amorphous Ge22In17Te61 | r²SCAN+rVV10 (remark: a learned potential made the glass; its conductivities tend to be high) | Cahill-Watson-Pohl minimum thermal conductivity at T = 300 K 0.27 W/(m·K) | Cahill-Pohl minimum thermal conductivity at high temperature 0.27 W/(m·K) | vL 2.44 km/s | transverse sound speed cT 1.32 km/s